Simulation summary

rVV10 predicts that MnTeF (P3m1) (remark: not the ground state) has a net magnetic moment of 4.10 μB/formula unit.